DFT results

Within Stillinger-Weber (force field), Cd6Se5Te (Cm) is found to have a unit-cell volume of 687.8 Å³ and a number of formula units Z of 2.
Within PET-OMat-S (machine-learned potential), triclinic Li2Sb2SeS3 (P1, triclinic) is found to have a unit-cell volume of 180.6 Å³, a number of atoms in the cell of 8 and a volume per atom of 22.57 Å³.
Na2ZnSiO4 (Pc) was studied in r²SCAN+rVV10, where its cell volume V equals 197.0 Å³, its number of formula units Z equals 2 and its volume per atom equals 12.31 Å³.
tetragonal francium nickel hydride Fr2NiH4 (I4/mmm, tetragonal) was studied in HSE, where its conventional cell volume equals 344.8 Å³ and its number of formula units Z equals 2.